cesium rhodium bismuth arsenide Cs<sub>3</sub>Rh<sub>6</sub>Bi<sub>2</sub>As<sub>4</sub> (space group I4/mmm) / r²SCAN / cell volume (Z = 2): 775.2 Å³ / volume per atom: 25.84 Å³
Pd<sub>5</sub>In<sub>3</sub> intermetallic (space group Pbam) / r²SCAN / unit cell volume: 267.5 Å³ / number of formula units Z: 2